Computed values

r2SCAN with independent particles and HSE06's gap, at 589 nm gives Ca2Hf5O12 (C2) a Δn at 589 nm (for hν < direct Eg) of 0.127 and a n at 589 nm (for ħω < direct Eg) of 2.01.